Calculated properties

## AlCu2BSe4 (I-4, tetragonal)
hybrid DFT (HSE06) results
unit cell volume (Z = 2): 310.5 Å³
volume per atom: 19.41 Å³

## NbNaO2 (P63/mmc, hexagonal)
hybrid DFT (HSE06) results
unit cell volume (8 atoms): 86.48 Å³

## In4CuAg (I422, tetragonal)
DFT-PBEsol results
volume of the unit cell (12 atoms): 244.1 Å³

## Co4TmB (P6/mmm, hexagonal)
DFT-PBE results
conventional cell volume (Z = 2): 145.9 Å³

## D019 Co3V
DFT (r2SCAN) results
cell volume V: 87.36 Å³
number of atoms in the cell: 8

## Co4WTa (P63mc, hexagonal)
DFT (r2SCAN) results
unit cell volume (Z = 2): 144.2 Å³

## Rh2MnMo (I4/mmm, tetragonal)
DFT (r2SCAN) results
conventional cell volume (Z = 2): 113.0 Å³
volume per atom: 14.12 Å³

## CCr2 (P-3m1)
DFT-PBE results
cell volume (Z = 1): 29.48 Å³

## In3Au (P42/mnm, tetragonal)
DFT-PBEsol results
volume of the conventional unit cell: 416.4 Å³
number of atoms in the cell: 16

## Co4SiGe (Pmc21)
hybrid DFT (HSE06) results
remark: doubtful: the cell isn't fully relaxed
unit cell volume: 141.7 Å³
number of formula units Z: 2

## YbHg3 (P63/mmc)
MACE-MPA-0 (machine-learned potential) results
cell volume (8 atoms): 197.9 Å³
volume per atom: 24.74 Å³

## Al5Cu2Ag (Cm, monoclinic)
hybrid DFT (HSE06) results
volume of the unit cell (16 atoms): 241.9 Å³